{"formula": "CeZn2Al2", "sg": "I4/mmm", "xc": "r2SCAN", "unit-cell volume (Z = 2) [Å³]": 192.1, "volume per atom [Å³]": 19.21}
{"formula": "BiAsSb2S2Te4", "sg": "Cm, #8", "xc": "PBE+D3(BJ)", "unit-cell volume (20 atoms) [Å³]": 574.7}
{"formula": "Al4Sb3As", "sg": "P-43m, #215", "xc": "PET-OMat-S+D3(BJ) (machine-learned potential)", "unit-cell volume [Å³]": 219.6, "number of atoms in the cell": 8, "volume per atom [Å³]": 27.45}
{"formula": "CuInPCl", "sg": "P-6m2", "xc": "SevenNet-0 (machine-learned potential)", "unit-cell volume [Å³]": 95.37, "number of atoms in the cell": 4}
{"formula": "CoWP", "sg": "Pnma, #62", "xc": "WC", "unit-cell volume (Z = 4) [Å³]": 144.0}
{"formula": "CoWS2Se2", "sg": "P-3m1", "xc": "rev-vdW-DF2", "unit-cell volume (Z = 1) [Å³]": 104.4}
{"formula": "AlZrMoS5", "sg": "P3, #143", "xc": "r2SCAN+rVV10", "unit-cell volume (Z = 4) [Å³]": 644.5, "volume per atom [Å³]": 20.14}
{"formula": "LiBa2BrO6", "sg": "P-3m1, #164", "xc": "r2SCAN", "unit-cell volume (Z = 1) [Å³]": 137.1}
{"formula": "SiGe", "sg": "P3m1, #156", "xc": "PBEsol", "unit-cell volume (38 atoms) [Å³]": 806.7}
{"formula": "InAlP2", "sg": "P3m1, #156", "xc": "PBE", "unit-cell volume (4 atoms) [Å³]": 93.96, "volume per atom [Å³]": 23.49}
{"formula": "BaWN3", "sg": "C2, #5", "xc": "r2SCAN", "unit-cell volume (Z = 4) [Å³]": 367.6}
{"formula": "Sr6CuFe2WO14", "sg": "C2, #5", "xc": "r2SCAN+U", "unit-cell volume [Å³]": 617.8, "number of formula units Z": 2, "volume per atom [Å³]": 12.87}
{"formula": "Ga2Al2As3Sb", "sg": "C2, #5", "xc": "PBEsol", "unit-cell volume [Å³]": 386.8, "number of formula units Z": 2, "volume per atom [Å³]": 24.18}
{"formula": "Cu8Ga", "sg": "I4/mmm, #139", "xc": "r2SCAN+rVV10", "unit-cell volume (18 atoms) [Å³]": 209.0, "volume per atom [Å³]": 11.61}
{"formula": "CaCoN", "sg": "P4_2/mmc, #131", "xc": "PBEsol", "unit-cell volume [Å³]": 85.74, "number of formula units Z": 2}
{"formula": "Ca2BiVO6", "sg": "Cmc21", "xc": "HSE06", "unit-cell volume [Å³]": 596.0, "number of atoms in the cell": 40}